Simulation summary

NaScRuH₆ (F4̄3m, No. 216) by PET-OMAD-S (machine-learned potential) => unit cell volume (Z = 4) 301.6 Å³
NbF4 (I4/mmm) by rVV10 (remark: doubtful: it relaxed to a cell whose proportions differ from the given one's by over 8%) => unit cell volume (Z = 2) 134.1 Å³, volume per atom 13.41 Å³
MnBiO₄ (I4₁/amd, No. 141) by SevenNet-0 (machine-learned potential) => unit cell volume 336.9 Å³, number of formula units Z 4, volume per atom 14.04 Å³
WSiC₂ (R3m, No. 160) by GGA-PBEsol => unit cell volume (hexagonal axes) 138.2 Å³, number of atoms in the cell 12
Os₂B₃ (P6₃/mmc, No. 194) by r²SCAN => unit cell volume 95.60 Å³, number of formula units Z 2, volume per atom 9.560 Å³
MgZn₂Se₃ (P3m1, No. 156) by MACE-MPA-0 (machine-learned potential) => unit cell volume (Z = 2) 299.0 Å³
PtSi (P2₁3, No. 198) by GGA-PBEsol => unit cell volume 118.2 Å³, number of atoms in the cell 8
alpha-WSi₂ by rSCAN => unit cell volume 80.82 Å³, number of formula units Z 2
InHF₂ (P4/mmm, No. 123) by LDA => unit cell volume (Z = 1) 63.65 Å³
CsLi₂VO₄ (I4̄2m, No. 121) by PET-MAD-S 1.6 (machine-learned potential) => unit cell volume 234.4 Å³, number of atoms in the cell 16
Au2In3Al (Cmmm) by AM05 => unit cell volume 527.4 Å³, number of atoms in the cell 24, volume per atom 21.98 Å³
Ni2SiS4 (P4/nmm) by r2SCAN+rVV10 => unit cell volume (Z = 2) 282.1 Å³
CdSb-type ZnAs by r²SCAN => unit cell volume 310.9 Å³, number of atoms in the cell 16, volume per atom 19.43 Å³
InLiO₂ (P6₃/mmc, No. 194) by SCAN => unit cell volume (8 atoms) 107.7 Å³
PuGeON (Pmmn, No. 59) by r²SCAN => unit cell volume 122.2 Å³, number of atoms in the cell 8, volume per atom 15.28 Å³
AgBi₃Te₄ (I4/mmm, No. 139) by r²SCAN => unit cell volume 511.2 Å³, number of atoms in the cell 16